{"formula": "C12H24Br2CaN6O7", "sg": "C2", "xc": "DFT-HSE06", "calculated minimum direct band gap [eV]": 5.86, "bandgap calculated with spin–orbit coupling (SOC) [eV]": 5.65}
{"formula": "Cu6TaNbTe8(001)", "sg": "P-4m2", "xc": "the study of adsorption in HSE06+D4 (starting from r2SCAN+rVV10's structures)", "remark": "on one of two sides that nearly tie", "O adsorption energy (HSE06+D4) [eV]": 1.35, "S adsorption energy (HSE06+D4) [eV]": 0.36, "HSE06-D4 adsorption energy of O relative to that of S [eV]": 0.986}